Calculated properties

Compound & Symmetry & Functional & Result \\
\hline
RbGe$_2$VCl$_8$ & P-1, No. 2 & r2SCAN+U+rVV10 shifted to the HSE06 gap & 589 nm refractive index for polarization 26° off the c-axis 1.95; n (λ = 589 nm, E at 58° to b) 2.01; refractive index at 589 nm in a direction 28° from the a axis 2.12 \\
Ag3Cd2PuO6 & C2/m & r2SCAN shifted to the HSE06 gap & 589 nm refractive index for polarization 10° off the c-axis 2.35; n (λ = 589 nm, E at 39° to b) 2.36; refractive index at 589 nm in a direction 41° from the a axis 2.37 \\
Rb$_2$GeOSeS & C2/m, No. 12 & r2SCAN+rVV10 shifted to the HSE06 gap & refractive index n$_b$ at 589 nm 1.78; 589 nm refractive index for polarization 53° off the c-axis 1.89; refractive index at 589 nm in a direction 12° from the a axis 2.06 \\
InTeBr & P21/c & r2SCAN+rVV10 shifted to the HSE06 gap & refractive index (589 nm, nearly ⊥ bc plane) 2.58; 589 nm refractive index for polarization 3° off the c-axis 2.75; refractive index n$_b$ at 589 nm 2.78 \\
BaCuSbSe3 & Pbam & r2SCAN+rVV10 shifted to the HSE06 gap & RI at 589 nm (along a) 3.23; refractive index n$_b$ at 589 nm 3.20; real part of the refractive index for E ∥ c at 589 nm 3.24 \\
KGeSb & R3m & r2SCAN+rVV10 shifted to the HSE06 gap & ordinary index n$_o$ at 589 nm (E ⊥ c) 4.55; real part of the refractive index for E ∥ c at 589 nm 3.06 \\
C$_{12}$H$_8$O$_2$ & P2$_1$/c, No. 14 & r2SCAN+rVV10 shifted to the HSE06 gap & refractive index at 589 nm in a direction 33° from the a axis 1.93; refractive index n$_b$ at 589 nm 3.41; 589 nm refractive index for polarization 33° off the c-axis 7.72 \\
Ag$_3$(PO$_4$)$_2$ & P2$_1$/c, No. 14 & r2SCAN shifted to the HSE06 gap & refractive index n$_b$ at 589 nm 3.35; refractive index at 589 nm in a direction 15° from the a axis 3.27; 589 nm refractive index for polarization 21° off the c-axis 3.17 \\
CdNiGe$_2$O$_6$ & C2/c, No. 15 & r2SCAN+U shifted to the HSE06 gap & 589 nm refractive index for polarization 33° off the c-axis 1.91; refractive index n$_b$ at 589 nm 1.93; refractive index at 589 nm in a direction 46° from the a axis 1.95 \\
Sr$_2$NH & R-3m, No. 166 & r2SCAN shifted to the HSE06 gap & ordinary index n$_o$ at 589 nm (E ⊥ c) 2.35; real part of the refractive index for E ∥ c at 589 nm 2.44 \\
Ag2PbCdCl6 & R-3 & r2SCAN shifted to the HSE06 gap+SOC & ordinary index n$_o$ at 589 nm (E ⊥ c) 2.02; real part of the refractive index for E ∥ c at 589 nm 2.05 \\
Na$_2$O$_2$·8H$_2$O & C2/c, No. 15 & r2SCAN+rVV10 shifted to the HSE06 gap & refractive index n$_b$ at 589 nm 1.47; refractive index at 589 nm in a direction 46° from the a axis 1.48; 589 nm refractive index for polarization 18° off the c-axis 1.48 \\
C16H20Cl2CuN4O10 & P-1 & r2SCAN+rVV10 shifted to the HSE06 gap & 589 nm refractive index for polarization 42° off the c-axis 1.59; refractive index at 589 nm in a direction 32° from the a axis 1.75; n (λ = 589 nm, E at 33° to b) 1.80 \\
RbAcHgO$_3$ & P2$_1$/m, No. 11 & r2SCAN shifted to the HSE06 gap & refractive index at 589 nm in a direction 5° from the a axis 1.79; refractive index n$_b$ at 589 nm 1.84; n (λ = 589 nm, E nearly ⊥ ab) 2.07 \\
NaPHSe$_3$ & C2/m, No. 12 & r2SCAN shifted to the HSE06 gap & refractive index n$_b$ at 589 nm 2.53; 589 nm refractive index for polarization 42° off the c-axis 2.67; refractive index at 589 nm in a direction 16° from the a axis 2.74 \\
PbGe(PO4)2 & C2/c & r2SCAN shifted to the HSE06 gap+SOC & 589 nm refractive index for polarization 4° off the c-axis 1.80; refractive index n$_b$ at 589 nm 1.80; refractive index (589 nm, nearly ⊥ bc plane) 1.83 \\
Ca$_2$TiO(PO$_4$)$_2$ & Cc, No. 9 & r2SCAN shifted to the HSE06 gap & 589 nm refractive index for polarization 26° off the c-axis 1.83; refractive index n$_b$ at 589 nm 1.83; refractive index at 589 nm in a direction 56° from the a axis 1.92 \\
SnCl4·5H2O & C2/c & r2SCAN+rVV10 shifted to the HSE06 gap & refractive index n$_b$ at 589 nm 1.65; refractive index at 589 nm in a direction 50° from the a axis 1.67; 589 nm refractive index for polarization 35° off the c-axis 1.68 \\
BiAuO$_3$ & Pbcm, No. 57 & r2SCAN shifted to the HSE06 gap & RI at 589 nm (along a) 2.52; refractive index n$_b$ at 589 nm 2.67; real part of the refractive index for E ∥ c at 589 nm 2.98 \\
NaCuCoF$_5$ & P-1, No. 2 & r2SCAN+U shifted to the HSE06 gap & n (λ = 589 nm, E at 43° to b) 1.47; 589 nm refractive index for polarization 42° off the c-axis 1.50; refractive index at 589 nm in a direction 33° from the a axis 1.53 \\
Rb$_2$CuTaSe$_4$ & Fddd, No. 70 & r2SCAN+rVV10 shifted to the HSE06 gap & RI at 589 nm (along a) 2.53; refractive index n$_b$ at 589 nm 2.35; real part of the refractive index for E ∥ c at 589 nm 2.30 \\
RbPd$_2$Se$_3$ & R-3m, No. 166 & r2SCAN+rVV10 shifted to the HSE06 gap & ordinary index n$_o$ at 589 nm (E ⊥ c) 3.16; real part of the refractive index for E ∥ c at 589 nm 2.85 \\
Rb$_4$RhGeCl$_{12}$ & P4/mmm, No. 123 & r2SCAN+rVV10 shifted to the HSE06 gap & ordinary index n$_o$ at 589 nm (E ⊥ c) 2.45; real part of the refractive index for E ∥ c at 589 nm 1.89 \\
KU(BO$_3$)$_2$ & R-3, No. 148 & r2SCAN+U shifted to the HSE06 gap & ordinary index n$_o$ at 589 nm (E ⊥ c) 1.84; real part of the refractive index for E ∥ c at 589 nm 1.69 \\